Calculated properties

Crystal & Space group & System & Method & Result & observed \\
\hline
ceria (CeO2) & Fm-3m & temperature: 300 & Boltzmann equation in the hybrid HSE06 & mean lattice thermal conductivity at 300 K by the Boltzmann equation in HSE06 13.39 W/(m K); lattice thermal conductivity in its worst direction at 300 K by the Boltzmann equation in HSE06 13.39 W/(m K); ratio of the best direction's lattice thermal conductivity to the worst's at 300 K by the Boltzmann equation in HSE06 1.00; mean width of the phonons, as a share of their frequency, at 300 K by the Boltzmann equation in HSE06 2.40 %; share of the lattice thermal conductivity that is tunnelling between modes at 300 K by the Boltzmann equation in HSE06 4.18 % & thermal conductivity = 12.1 W/(m K) (typical insulator ceramic) \\
Y3CuO6 & P-1 & temperature: 300, grain: 10 & Boltzmann equation in the hybrid HSE06 & mean lattice thermal conductivity at 300 K by the Boltzmann equation in HSE06 6.82 W/(m K); lattice thermal conductivity in its worst direction at 300 K by the Boltzmann equation in HSE06 5.69 W/(m K); ratio of the best direction's lattice thermal conductivity to the worst's at 300 K by the Boltzmann equation in HSE06 1.37; mean width of the phonons, as a share of their frequency, at 300 K by the Boltzmann equation in HSE06 3.12 %; share of the lattice thermal conductivity that is tunnelling between modes at 300 K by the Boltzmann equation in HSE06 6.22 %; mean lattice thermal conductivity in grains of 10 nm at 300 K by the Boltzmann equation in HSE06 2.43 W/(m K) & - \\
CdGaSbTe & R3m & temperature: 300 & Boltzmann equation in the hybrid HSE06 & mean lattice thermal conductivity at 300 K by the Boltzmann equation in HSE06 8.07 W/(m K); lattice thermal conductivity in its worst direction at 300 K by the Boltzmann equation in HSE06 6.92 W/(m K); ratio of the best direction's lattice thermal conductivity to the worst's at 300 K by the Boltzmann equation in HSE06 1.25; mean width of the phonons, as a share of their frequency, at 300 K by the Boltzmann equation in HSE06 0.98 % & - \\